First-principles data

crystal  space group  case  functional  remark  result  lab value
Y2SnGeO7  #8  -  r²SCAN  doubtful  reciprocal of the direction-averaged inverse hole effective mass 3.407 m_0  -
amorphous Sb19Si18Te38.4Se24.6  -  -  r2SCAN+D3  a learned potential made the glass  calculated band gap excluding tail states 1.479 eV  -
RbLiOs2O8  C2/m  189Os Mössbauer spectrum  r²SCAN  -  δ(Os) relative to the ¹⁸⁹Ir source -2.73 mm/s  -
phenacite-type germanium nitride  -  P on the N site, Wyck. 6h, x/a = 0.33, y/b = 0.3, z/c = 0.25, μi fixed by equilibrium with the decomposition phases  r2SCAN with HSE06 band edges  -  formation energy in the +2 charge state with the Fermi level at the valence band maximum 2.54 eV; formation energy in the +1 charge state with the Fermi level at the valence band maximum 2.56 eV; formation energy in the 0 charge state with the Fermi level at the valence band maximum 3.60 eV  -
RbCd4As3  #166  -  r2SCAN+rVV10  -  ⟨V_Bader⟩(Rb) 28.2 Å^3; ⟨V_Bader⟩(Cd) 22.8 Å^3; ⟨V_Bader⟩(As) 31.5 Å^3  -
Y3Ga5TiO14  #150  -  HSE  -  calculated band gap Eg 4.96 eV  -
barium peroxide  #15  -  r2SCAN shifted to the HSE06 gap  -  principal refractive index at 589 nm (38° from a) 1.83; RI at 589 nm (50° from the c axis) 1.89; RI at 589 nm (along b) 1.91  BaO2 (I4/mmm): refractive index = 1.775 (at 589 nm, middle principal value)
Mo3Te4  #148  -  r²SCAN  -  perceptual lightness L* 68; redness (a*) 4; color parameter b* -4; C* value in CIELAB color space 6  -